Zn2CdSe3 [P3m1]; DFT (PBE); unit cell volume (Z = 1): 153.8 Å³
Ge5SSeTe3 [Cm]; r2SCAN+SOC; cell volume: 519.7 Å³; number of formula units Z: 2
In4N3As [Pmm2]; GFN1-xTB (tight binding); unit cell volume (Z = 1): 152.9 Å³
BeB2O4 [R-3]; HSE06 hybrid DFT; unit cell volume (hexagonal axes, Z = 18): 888.3 Å³
Sn3GeS2Se6 [P3m1]; MACE-MPA-0+D3(BJ) (machine-learned potential); unit cell volume: 287.2 Å³; number of atoms in the cell: 12
GaInS2 [P63mc]; PBE+D3(BJ); unit cell volume: 190.4 Å³; number of atoms in the cell: 8
GaBa2SbS6 [Fm-3m]; DFT-LDA; unit cell volume (Z = 4): 926.3 Å³; volume per atom: 23.16 Å³
TlGaF6 [R-3]; HSE06 hybrid DFT; cell volume V (hexagonal axes): 345.3 Å³; number of formula units Z: 3
InZnScO4 [R3m]; MACE-MPA-0 (machine-learned potential); conventional cell volume (hexagonal axes, Z = 3): 275.0 Å³
sodium disulfate (Na2S2O7) [C2]; r2SCAN meta-GGA; unit cell volume (22 atoms): 330.4 Å³
Sn5AlZn6Zr4 [Fmmm]; r2SCAN meta-GGA; unit cell volume: 1220 Å³; number of formula units Z: 4
BeMgAsH [P3m1]; rSCAN; unit cell volume (Z = 1): 51.93 Å³
1T-titanium diselenide [P-3m1]; optB86b-vdW; cell volume: 64.44 Å³; number of formula units Z: 1
FeCu2O4 [Fd-3m]; r2SCAN meta-GGA; unit cell volume (56 atoms): 562.2 Å³
PbCdS2 [Cm]; rev-vdW-DF2; cell volume (8 atoms): 190.7 Å³
IrAg7 [Fm-3m]; optB86b-vdW; cell volume (Z = 4): 532.0 Å³; volume per atom: 16.62 Å³
Pr3Hg8 [R-3m]; r2SCAN meta-GGA; conventional cell volume (hexagonal axes, Z = 3): 832.3 Å³
Bi4Pb3Pd3 [Cmcm]; r2SCAN+rVV10; cell volume: 1044 Å³; number of atoms in the cell: 40
cubic double perovskite barium zinc tungstate; r2SCAN meta-GGA; volume of the conventional unit cell: 538.9 Å³; number of atoms in the cell: 40; volume per atom: 13.47 Å³
Ca4Mg3H14 [P-62m]; r2SCAN meta-GGA; cell volume V (21 atoms): 228.9 Å³
BiIn2Ni3 [P6/mmm]; DFT (PBEsol); volume of the unit cell: 103.7 Å³; number of formula units Z: 1
ScLaI2Br2 [Pm]; rVV10; cell volume V (Z = 1): 203.3 Å³; volume per atom: 33.88 Å³
CuCa2O2F2 [I4/mmm]; r2SCAN meta-GGA; volume of the conventional unit cell: 173.5 Å³; number of formula units Z: 2
NaBH4 [P42/nmc]; r2SCAN+rVV10; unit cell volume (12 atoms): 104.6 Å³; volume per atom: 8.720 Å³